First-principles data

titanium tantalum nitride (TiTaN) (P3m1) was studied in r2SCAN, where its unit cell volume (Z = 1) equals 38.34 Å³.
Within SevenNet-l3i5 (machine-learned potential), lithium barium strontium antimonide (Li2BaSrSb2) (P-4m2) is found to have a unit cell volume of 212.4 Å³, a number of formula units Z of 1 and a volume per atom of 35.40 Å³.
barium strontium tantalum oxide (Ba2SrTa2O8) (R-3m) was studied in r2SCAN, where its cell volume (hexagonal axes) equals 666.4 Å³, its number of atoms in the cell equals 39 and its volume per atom equals 17.09 Å³.
Within r2SCAN+rVV10, RbTlNpBr6 (P-31c) is found to have a unit cell volume (Z = 2) of 703.6 Å³ and a volume per atom of 39.09 Å³.
Within r2SCAN, CaZnGa2 (Cmcm) is found to have a unit cell volume (Z = 4) of 307.8 Å³ and a volume per atom of 19.24 Å³.
Within PBEsol, ScGaAl6N8 (P1) is found to have a unit-cell volume of 176.3 Å³, a number of formula units Z of 1 and a volume per atom of 11.02 Å³.
Within HSEsol, intermetallic Zr2PdLi3Al2 (P3m1) is found to have a cell volume V (Z = 1) of 131.3 Å³ and a volume per atom of 16.42 Å³.
strontium phosphide (Sr3P2) (C2/m) was studied in PET-OMat-S (machine-learned potential), where its volume of the unit cell equals 987.7 Å³, its number of atoms in the cell equals 30 and its volume per atom equals 32.92 Å³.
yttrium palladium aluminum silicide (Y3PdAl3Si2) (P-62m) was studied in PBEsol, where its unit cell volume (Z = 1) equals 170.3 Å³.
intermetallic YPtZn2 (Cmcm) was studied in r2SCAN, where its unit cell volume (Z = 4) equals 293.4 Å³.
Within HISS, barium palladium germanide (BaPdGe3) (Fmm2) is found to have a unit cell volume of 429.4 Å³ and a number of formula units Z of 4.
strontium zirconium titanium oxide (Sr2ZrTiO6) (Amm2) was studied in PBEsol, where its cell volume equals 263.5 Å³ and its number of formula units Z equals 2.
Within r2SCAN+U+rVV10, Mn3O4(OH)2 (C2/m) is found to have a volume of the unit cell of 194.3 Å³, a number of atoms in the cell of 22 and a volume per atom of 8.830 Å³.
Within MACE-MPA-0 (machine-learned potential), CoP (Pnma) is found to have a unit cell volume (8 atoms) of 90.59 Å³.
intermetallic La2YSn (P4/mmm) was studied in r2SCAN, where its unit cell volume equals 122.7 Å³ and its number of atoms in the cell equals 4.
cadmium zinc oxide (CdZnO2) (P4/mmm) was studied in LDA, where its cell volume V equals 46.74 Å³ and its number of formula units Z equals 1.
calcium antimonide (Ca3Sb) (Cmcm) was studied in r2SCAN, where its cell volume V equals 539.2 Å³, its number of atoms in the cell equals 16 and its volume per atom equals 33.70 Å³.
Within r2SCAN, hafnium tin oxide (HfSnO4) (P-3m1) is found to have a unit-cell volume (Z = 2) of 352.3 Å³.
V4ZnGeC2 (P-6m2) was studied in r2SCAN, where its volume of the conventional unit cell (Z = 1) equals 94.49 Å³.
Within r2SCAN, intermetallic Hf3TiRe2Ni2 (P-4m2) is found to have a conventional cell volume of 129.0 Å³, a number of formula units Z of 1 and a volume per atom of 16.12 Å³.
Within PET-MAD-S 1.6 (machine-learned potential), TiSi3C4 (R3m) is found to have a unit-cell volume (hexagonal axes) of 264.1 Å³ and a number of atoms in the cell of 24.
Within r2SCAN, Li4Cu3Ni3Te2O16 (Cm) is found to have a volume of the unit cell (Z = 2) of 556.1 Å³.
Within PET-OMat-S (machine-learned potential), ZnCd3Sb8 (P1) is found to have a cell volume (12 atoms) of 434.1 Å³ and a volume per atom of 36.17 Å³.
Within GFN1-xTB (tight binding), indium gallium aluminum nitride (In2GaAlN4) (P3m1) is found to have a volume of the unit cell of 119.1 Å³, a number of formula units Z of 1 and a volume per atom of 14.88 Å³.
iridium tin selenide (IrSnSe4) (P2/m) was studied in rev-vdW-DF2, where its volume of the unit cell equals 137.6 Å³ and its number of formula units Z equals 1.
rhombohedral bismuth selenide was studied in r2SCAN+D3(BJ), where its unit-cell volume (hexagonal axes) equals 435.1 Å³, its number of formula units Z equals 3 and its volume per atom equals 29.01 Å³.
Within r2SCAN, basic lead chromate (Pb2CrO5) (C2/m) is found to have a unit cell volume (Z = 4) of 520.0 Å³.
intermetallic Zn7Al (Fm-3m) was studied in SG4, where its cell volume (32 atoms) equals 464.5 Å³.
strontium trisulfide (SrS3) (P-421m) was studied in r2SCAN, where its cell volume V equals 180.6 Å³ and its number of atoms in the cell equals 8.
Ta3Nb3P4N2 (P1) was studied in LDA, where its volume of the unit cell (12 atoms) equals 165.0 Å³.
CdHg2Zn3Se6 (Cm) was studied in PBE+D3, where its unit cell volume (24 atoms) equals 620.0 Å³.
Within LDA, mercuric fluoride (HgF2) (Pnma) is found to have a volume of the conventional unit cell (Z = 4) of 146.5 Å³.